First-principles data

NaInPo₂ [I4/mcm] by r²SCAN+rVV10 -> energy spacing of the two uppermost valence bands 0.01 eV
Y2Te3 [C2/m] by r²SCAN+rVV10 -> energy above the convex hull 0.0 meV/atom, cohesive energy of the solid 4.92 eV/atom, calculated density 5.39 g/cm³, formation energy per atom including spin-orbit coupling -1.675 eV/atom
AgPtBr₂F₄ [C2/m] by DFT-r2SCAN -> absorptive part of the interband relative permittivity at 0.5 eV 10, absorptive part of the interband relative permittivity at 0.75 eV 2.8, absorptive part of the interband relative permittivity at 1 eV 0.52, absorptive part of the interband relative permittivity at 1.25 eV 0.25, absorptive part of the interband relative permittivity at 1.5 eV 1.2, absorptive part of the interband relative permittivity at 2 eV 2.7
ML tungsten disulfide contacted by vanadium diselenide by r²SCAN+rVV10 with HSE06 band edges (remark: this method failed a lab check: a barrier's change between two contacts, against spectra) -> electron Schottky barrier 1.31 eV, hole Schottky barrier 0.755 eV
Hf₂FeAg [P4/mmm] by DFT-r2SCAN -> Fermi-level DOS including spin-orbit effects 0.69 per eV per atom
CdAs2 [I4122] by r²SCAN+rVV10 shifted to the HSE06 gap -> calculated optical absorption onset relative to E_g 0.82 eV, E_onset (direct absorption, α = 10/μm) 2.15 eV, direct contribution to the absorption coefficient at 589 nm 9.1 per μm, ideal PCE at 0.5 μm absorber thickness (direct transitions only) 13.7 %
Na₂ThCl₆ [P-31m] by r²SCAN+D3(BJ) -> calculated density 3.193 g/cm³, average nearest-neighbor distance 2.719 Å, cell length a 7.069 Å, c-axis lattice parameter 5.898 Å, mean bond length at the Cl site for 3-fold coordination 2.765 Å
NbIrS₄ [Pmn2₁] by HSE06+SOC -> intrinsic S at 600 K -300 μV K⁻¹, intrinsic S at 900 K -263 μV K⁻¹
ScTaO₄ (scandium orthotantalate) [Cmmm] by MACE-MPA-0 (machine-learned potential) -> lowest Γ-point phonon frequency excluding acoustic modes (imaginary reported as negative) 16.43 1/cm
La₂AcBC₂N [Cmcm], (100)-oriented surface by DFT-r2SCAN -> work function φ 2.0 eV
ZrTiAl6 [I4mm], 1 + 1 superlattice by DFT (LDA) -> density of electronic states g(E) within roughly 0.4 eV on either side of the Fermi level 0.326 states/eV per atom, Voigt–Reuss–Hill shear modulus 92.57 GPa, modulus of elasticity (Hill average) 218.5 GPa, Γ-point frequency of the computational cell's topmost phonon branch 355.6 1/cm, Poisson's ratio (Voigt–Reuss–Hill average) 0.180, polycrystalline P-wave velocity 7.726 km/s
HfV₂Ta₆C₆ [Immm], -3.6% biaxial strain in the (010) plane by DFT-r2SCAN -> cell length a 4.273 Å, lattice constant b 9.437 Å, c-axis lattice parameter 8.970 Å, calculated density 13.21 g/cm³, average nearest-neighbor distance 2.098 Å, minimum first-shell distance around Hf 2.189 Å
Zr₂FeIr [P4/mmm] by r²SCAN+SOC -> MCA constant -0.60 MJ/m³, E_MAE -0.26 meV per magnetic atom
SbTe₂Se₆ [C2/m] by r²SCAN+rVV10 -> unscreened Drude plasma frequency ħω_p 2.00 eV, minimum unscreened plasma energy over polarizations 1.57 eV, lowest-energy plasmon 7.60 eV, interband threshold energy E_ib 0.33 eV, fraction of incident sunlight absorbed by an opaque specimen 53 %, visible light transmittance of a 10 nm film 18 %
FeNi9Al2 [P4/mmm] by DFT-r2SCAN -> C11 287 GPa, C12 162 GPa, C13 164 GPa, C33 287 GPa, C44 154 GPa, C66 152 GPa
In₂SeS₂ [P-3m1] by r²SCAN+SOC (remark: The undoped crystal's own electrons and holes change the coefficient by 10 μV/K or more up to 10¹⁸ per cm³ at 600 K and up to 10²⁰ at 900 K, and the second set's often at heavier doping and lower temperature too. Those values, of which some even have their sign reversed, hang on the gap, and on giving electrons and holes the same relaxation time. r2SCAN usually makes a gap too narrow. HSE06 gives these bands a gap of 1.02 eV) -> intrinsic σ/τ along the a axis at 600 K 0.037 ×10¹⁸ per Ω m s, intrinsic σ/τ along the a axis at 900 K 0.55 ×10¹⁸ per Ω m s, intrinsic σ/τ along c at 600 K 0.032 ×10¹⁸ per Ω m s, intrinsic σ/τ along c at 900 K 0.43 ×10¹⁸ per Ω m s
EuIr₂ [Fd-3m] by DFT-r2SCAN -> total magnetic moment per atom 2.1 μB/atom
CuIn₃Se₅ [P1] by r²SCAN+rVV10 -> calculated bandgap 0.6 eV; vs measured: CuIn3Se5 (phase not stated): band gap = 1.23 eV
Cu2SiSe3 [Cmc21] by DFT-r2SCAN -> Se a-axis RMS displacement at 298 K 0.096 Å, rms displacement of Se along the b axis at 298 K 0.096 Å, u_rms,∥c(Se, 298 K) 0.095 Å
SnPd₂Cu [P4/mmm] by DFT-r2SCAN -> elastic constant C13 138.6 GPa, elastic constant C33 203.7 GPa, elastic constant C44 62.24 GPa, Poisson's ratio (Voigt–Reuss–Hill average) 0.357, polycrystalline P-wave velocity 4.559 km/s, isotropic aggregate V_S 2.148 km/s
Hf₃CuAl₃Si₂ [P-62m] by DFT-PBEsol -> formation energy per atom -0.6 eV/atom
strontium disulfide (001) [I4/mcm] with a TaRu(101) [P4/mmm] overlayer by r²SCAN+rVV10 -> shortest film–substrate distance 2.36 Å, interface dipole Δ -0.472 eV
Sr2ZnO2IBr [I4mm] by r²SCAN+rVV10 -> energy per unit area required to peel a layer from the bulk 18.4 meV/Å², E_exf per atom 44 meV/atom, ΔV_vac across the monolayer 0.38 eV
orthorhombic erbium ferrite by r²SCAN+U -> modulus of rigidity (G) 93.0 GPa, elastic modulus (E) 242 GPa, Poisson ratio (ν) 0.30, calculated density 8.14 g/cm³, incompressibility K 198 GPa, Ranganathan–Ostoja-Starzewski anisotropy index 0.14; vs measured: density = 8.069 g/cm³ (single crystal, X-ray density, X-ray diffraction)